{"compound": "Na4MnN3", "space_group": "C2/c", "method": "DFT-r2SCAN", "nearest-neighbour bond length d(Mn–N) [Å]": 1.66, "nearest-neighbour bond length d(Na–N) [Å]": 2.34}
{"compound": "tetragonal La4Ge2As", "space_group": "I-42d", "method": "DFT-r2SCAN", "nearest-neighbour bond length d(La–As) [Å]": 3.06, "nearest-neighbour bond length d(La–Ge) [Å]": 3.06}
{"compound": "cubic Pd20U3Si6", "space_group": "Fm-3m", "method": "DFT-r2SCAN", "nearest-neighbour bond length d(Pd–Si) [Å]": 2.42, "nearest-neighbour bond length d(U–Pd) [Å]": 2.86}
{"compound": "monoclinic ZrTeO5", "space_group": "C2/c", "method": "DFT-r2SCAN", "nearest-neighbour bond length d(Te–O) [Å]": 1.86, "nearest-neighbour bond length d(Zr–O) [Å]": 2.00}
{"compound": "tetragonal AgK5O2S", "space_group": "P4/mmm", "method": "r2SCAN+rVV10", "nearest-neighbour bond length d(Ag–O) [Å]": 2.00, "nearest-neighbour bond length d(K–O) [Å]": 2.55, "nearest-neighbour bond length d(K–S) [Å]": 3.38}
{"compound": "orthorhombic Pt3Pd2Ni3", "space_group": "Pmmm", "method": "DFT-r2SCAN", "nearest-neighbour bond length d(Ni–Pd) [Å]": 2.61, "nearest-neighbour bond length d(Ni–Pt) [Å]": 2.65, "distance between nearest platinum atoms [Å]": 2.67}
{"compound": "Y4Ni3Cu", "space_group": "Pmm2", "method": "DFT-r2SCAN", "nearest-neighbour bond length d(Ni–Cu) [Å]": 2.55, "distance between nearest nickel atoms [Å]": 2.57, "nearest-neighbour bond length d(Y–Ni) [Å]": 2.80, "nearest-neighbour bond length d(Y–Cu) [Å]": 2.87}
{"compound": "trigonal RuNiTlCl6", "space_group": "P312", "method": "r2SCAN+U+rVV10", "nearest-neighbour bond length d(Ru–Cl) [Å]": 2.36, "nearest-neighbour bond length d(Ni–Cl) [Å]": 2.40, "nearest-neighbour bond length d(Tl–Cl) [Å]": 3.13}